CsLi₃Nb₄S₁₂ in Im3̄, #204 | HSE | cell volume V 787.8 Å³ | number of formula units Z 2
rock-salt indium(III) arsenide in Fm3̄m, #225 | GFN1-xTB (tight binding) | cell volume V 155.5 Å³ | number of atoms in the cell 8
B1 lithium chloride | rev-vdW-DF2 | volume of the conventional unit cell 132.6 Å³ | number of formula units Z 4
Pd₅AuInSb in Amm2, #38 | GGA-PBEsol | unit-cell volume (Z = 2) 257.8 Å³ | volume per atom 16.11 Å³
WTaMoCo₅ in Cm, #8 | GGA-PBEsol | unit cell volume 194.4 Å³ | number of formula units Z 2 | volume per atom 12.15 Å³
La₂GaYO₆ in R3̄, #148 | GGA-PBE | cell volume V (hexagonal axes, Z = 3) 417.1 Å³
3R-NbSe2 in R3m | optB86b-vdW | unit cell volume (hexagonal axes) 196.7 Å³ | number of formula units Z 3
Ru₃Ir₅ in I4̄m2, #119 | r²SCAN | unit cell volume (Z = 2) 222.9 Å³
silver(I) molybdate in Fddd, #70 | GGA-PBE | cell volume 1020 Å³ | number of atoms in the cell 56
Cd₂GeP₄ in Pnma, #62 | r²SCAN | unit cell volume 613.8 Å³ | number of atoms in the cell 28 | volume per atom 21.92 Å³
Mo₂CoS₄ in C2/m, #12 | PET-OMat-S (machine-learned potential) | unit cell volume 213.8 Å³ | number of atoms in the cell 14
Pb5SSe4 in C2/m | DFT-LDA | cell volume 530.5 Å³ | number of formula units Z 2 | volume per atom 26.53 Å³
Mg3Cd in Pm-3m | GGA-PBEsol | unit cell volume 85.58 Å³ | number of formula units Z 1
IrCuAl in I4mm, #107 | GGA-PBEsol | unit cell volume (6 atoms) 77.67 Å³ | volume per atom 12.95 Å³
NiPt7GeSi7 in Pm | r²SCAN | unit-cell volume (Z = 1) 238.0 Å³ | volume per atom 14.88 Å³
WHfTiO₆ in P1, #1 | r²SCANh | unit cell volume 180.4 Å³ | number of atoms in the cell 9
Ga₂Al₂S₂TeSe₃ in P1, #1 | PET-OMAD-S (machine-learned potential) | unit cell volume 246.5 Å³ | number of formula units Z 1
FeGeOTe in P2₁2₁2₁, #19 | r²SCAN | cell volume 330.9 Å³ | number of atoms in the cell 16 | volume per atom 20.68 Å³
BaMg₃ in P6₃/mmc, #194 | PET-OMAD-S (machine-learned potential) | conventional cell volume 252.1 Å³ | number of atoms in the cell 8
NbW₂Au₃ in P4/mmm, #123 | r²SCAN | cell volume 99.56 Å³ | number of atoms in the cell 6
LaAuAs₂ in Fmm2, #42 | r²SCAN | unit cell volume (32 atoms) 724.8 Å³
La₃Te₂S₂ in C2/m, #12 | r²SCAN+rVV10 | conventional cell volume 481.7 Å³ | number of formula units Z 2 | volume per atom 34.41 Å³
Ta3MoC4 in I4/mmm | r²SCAN | unit cell volume 175.0 Å³ | number of atoms in the cell 16
fcc copper | r²SCAN | unit-cell volume 45.91 Å³ | number of atoms in the cell 4 | volume per atom 11.48 Å³
CaGaSn in P6₃/mmc, #194 | rev-vdW-DF2 | volume of the conventional unit cell (12 atoms) 305.2 Å³ | volume per atom 25.43 Å³
InAlSe₂ in R3m, #160 | PET-OMAD-S (machine-learned potential) | cell volume V (hexagonal axes) 270.2 Å³ | number of atoms in the cell 12
CrB-type ThRu | r²SCAN | cell volume 178.5 Å³ | number of atoms in the cell 8
(H₃O)PbFe₅(HSO₄)₆(SO₄)₆ in P1, #1 | r²SCAN+U+rVV10 | unit cell volume 904.4 Å³ | number of formula units Z 1 | volume per atom 11.90 Å³
Pd₅Se₂ in C2/c, #15 | r²SCAN | unit cell volume 459.8 Å³ | number of atoms in the cell 28 | volume per atom 16.42 Å³
Co3Cu7 in C2/m | GGA-PBEsol | unit cell volume (20 atoms) 222.0 Å³
Sc₃RuCo₂Sn₃ in P6̄2m, #189 | PET-OMat-S (machine-learned potential) | unit cell volume (9 atoms) 162.9 Å³ | volume per atom 18.10 Å³
GaAlAs₂ in P4̄m2, #115 | AM05 | unit cell volume 183.1 Å³ | number of formula units Z 2 | volume per atom 22.89 Å³